DFT results

HISS run on Ni1 O5 Ti2 (Cmcm), (001) facet, 4.9 Å film finished: theoretical VBM–CBM gap = 5.3 eV
r2SCAN+rVV10 run on In7AlSb8 (F-43m) finished: energy above the hull (EAH) = 5 meV/atom, E_coh per atom = 2.99 eV atom⁻¹, volumetric mass density = 5.52 g/cm³, formation energy per atom including spin-orbit coupling = -0.202 eV atom⁻¹
HISS run on Cu3 In2 Pd3 (Pmmm), Pt dopant on a Pd site (site 2 of 3), 1 in 12 finished: average DOS within approximately ±0.4 eV of the Fermi level = 0.247 states/eV per atom
r2SCAN run on NiRu2Cu5 (Pmmm) finished: formation energy from the elements = 0.2 eV atom⁻¹
r2SCAN run on ordered Mo0.75W0.25O3 (Cm) finished: min. optical phonon freq. at Γ (imag. as negative) = -60.52 1/cm, average ε_∞ = 5.131, polarization-averaged long-wavelength refractive index = 2.265
r2SCAN run on Ba1 Mg4 Pd1 (Pmma) finished: mean atoms-in-molecules (AIM) basin volume for Ba = 33.1 Å3, mean atoms-in-molecules (AIM) basin volume for Mg = 17.8 Å3, mean atoms-in-molecules (AIM) basin volume for Pd = 54.9 Å3
mBEEF run on Ag2 Se4 Si1 Zn1 (Pmn2_1) finished: average volume per atom = 25 Å³/atom
r2SCAN with HSE06 band edges run on ordered Sr0.5Ca1.5Ge (Pmc2_1), Ge vacancy, site 2a at 0 0.36 0.76, in the growth that favours it most (remark: further charges may be stable) finished: ΔE_f(q = +4) with the Fermi energy at the VBM = 0.54 eV, ΔE_f(q = +3) with the Fermi energy at the VBM = -0.02 eV, ΔE_f(q = +2) with the Fermi energy at the VBM = -0.29 eV, ΔE_f(q = +1) with the Fermi energy at the VBM = 0.20 eV, ΔE_f(q = 0) with the Fermi energy at the VBM = 1.00 eV
r2SCAN run on TaNbSe5 (C2/m) finished: mean first-shell distance ⟨R⟩ for the Se site = 2.545 angstrom
r2SCAN+U run on Ge1 Hf1 Ni2 O6 (R3), at 600 K finished: upper cut-off frequency enclosing 50% of the integrated spectral thermal conductivity κ(ω) = 67 1/cm, upper cut-off frequency enclosing 90% of the integrated spectral thermal conductivity κ(ω) = 162 1/cm
r2SCAN+rVV10 with HSE06 band edges run on film of ferroelectric orthorhombic ZrO2(100) on BaHBr(001) finished: valence-band offset (film minus the substrate) = -1.94 eV, conduction-band offset (film minus the substrate) = -0.515 eV
r2SCAN+rVV10 run on In3 La2 Te6 Y1 (C2/m) finished: elastic tensor component C44 = 27.8 GPa, elastic tensor component C55 = 27.8 GPa, elastic tensor component C66 = 20.0 GPa, elastic tensor component C15 = -12.3 GPa, elastic tensor component C25 = 12.4 GPa, elastic tensor component C35 = 0.1 GPa
MACE-MPA-0 (machine-learned potential) run on Ge1 Si5 (P-6m2), Ga dopant on a Si site (site 2 of 5), 1 in 40 finished: substitution energy E_sub = 0.2 eV
r2SCAN+rVV10 run on In2 S5 (C2/c) finished: theoretical VBM–CBM gap = 1.4 eV
r2SCAN run on Mg3 Y1 Zn8 (R3m) finished: formation energy from the elements = -0.2 eV atom⁻¹
r2SCAN run on CrB2C2 (Pnnm) finished: net magnetization = 0.0 Bohr magnetons per atom
r2SCAN+SOC run on thortveitite-type Mn2V2O7, -1.6% biaxial strain in the (001) plane finished: net magnetization = 0.9 Bohr magnetons per atom
r2SCAN run on In2 Ni1 Sc5 (Pbam) finished: N_3d(E_F) of Sc in states/(eV·Sc atom) = 0.79, N_3d(E_F) of Ni in states/(eV·Ni atom) = 0.43, N_5s(E_F) of In in states/(eV·In atom) = 0.013, N_5p(E_F) of In in states/(eV·In atom) = 0.32
r2SCAN+rVV10 with HSE06 band edges run on Ag2 Al1 Ga1 Se4 (I-4), interstitial H, in the growth that favours it most finished: ΔE_f(q = +1) with the Fermi energy at the VBM = 0.72 eV, ΔE_f(q = -1) with the Fermi energy at the VBM = 3.31 eV
r2SCAN+rVV10 run on Br2 Hg3 Te2 (I2_13) finished: formation energy from the elements = -0.4 eV atom⁻¹
r2SCAN run on P3 Si1 Zr2 (P-4m2) finished: NN Si–P separation = 2.50 angstrom, NN Zr–P separation = 2.68 angstrom
r2SCAN run on Ba2MgCu3Sn4 (P-4m2) finished: absorption cross section per unit volume of a small sphere in water from 400 to 700 nm = 19 μm²/μm³, absorption cross section per unit volume of a small sphere in water from 700 to 1350 nm = 8.9 μm²/μm³
r2SCAN run on Cu1 In2 Mg1 (Cmcm) finished: absorption cross section per unit volume of a small sphere in water from 400 to 700 nm = 7.7 μm²/μm³, absorption cross section per unit volume of a small sphere in water from 700 to 1350 nm = 3.0 μm²/μm³
r2SCAN run on Mg6HgCd2 (P-62m) finished: reflectance at 450 nm = 85 %, reflectance at 550 nm = 84 %, reflectance at 633 nm = 84 %, reflectance at 650 nm = 84 %
r2SCAN run on O12 Sb5 Y1 (R-3m), at 300 K finished: lattice thermal conductivity along the a axis = 1.4 W/mK, b-direction phonon thermal conductivity k_ph = 1.4 W/mK, lattice part of the thermal conductivity along c = 0.99 W/mK
r2SCAN run on O5 Pb1 Y2 (Pbam) finished: formation energy from the elements = -2.8 eV atom⁻¹
HSE06+SOC run on Nb2 O3 (C2/c) finished: σ/τ (undoped, best-conducting axis, 300 K) = 150 ×10¹⁸ per Ω m s, σ/τ (undoped, best-conducting axis, 600 K) = 150 ×10¹⁸ per Ω m s, σ/τ (undoped, best-conducting axis, 900 K) = 150 ×10¹⁸ per Ω m s, undoped σ/τ along the second-best conducting axis at 300 K = 35 ×10¹⁸ per Ω m s, undoped σ/τ along the second-best conducting axis at 600 K = 36 ×10¹⁸ per Ω m s, undoped σ/τ along the second-best conducting axis at 900 K = 36 ×10¹⁸ per Ω m s
r2SCAN run on Cr2Ga0.25Ge0.75C (P6_3/mmc), random alloy finished: average magnitude of the local Cr spin moment (atomic spheres) = 1.89 μ_B, average magnitude of the local Ge spin moment (atomic spheres) = 0.10 μ_B, average magnitude of the local Ga spin moment (atomic spheres) = 0.08 μ_B
r2SCAN run on LaGdS2 (R-3m) finished: unscreened plasma energy of the conduction electrons = 4.74 eV, lowest plasmon energy ħω_pl = 12.30 eV, −ε′/ε″ (633 nm) = 1.6, total solar absorptance of an opaque surface = 35 %, luminous transmittance T_lum for a 10 nm thin film = 71 %, mean imaginary dielectric constant ε₂ due to interband transitions at wavelengths of 800 to 2500 nm = 13
r2SCAN+rVV10 run on Br5 Ca2 Na1 (Cmcm) finished: electron effective mass along the a axis = 0.37 mₑ, electron effective mass along the c axis = 0.41 mₑ, b-axis electron effective mass = 0.41 mₑ
r2SCAN run on Nb2 Rh3 Zn1 (P4/mmm) finished: imaginary part of the dielectric constant due to interband transitions at 0.5 eV = 58, imaginary part of the dielectric constant due to interband transitions at 0.75 eV = 37, imaginary part of the dielectric constant due to interband transitions at 1 eV = 31, imaginary part of the dielectric constant due to interband transitions at 1.25 eV = 21, imaginary part of the dielectric constant due to interband transitions at 1.5 eV = 22, imaginary part of the dielectric constant due to interband transitions at 2 eV = 30
r2SCAN+U run on Ca2 O6 Ti1 V1 (P2_1/m) finished: volumetric mass density = 4.16 g/cm³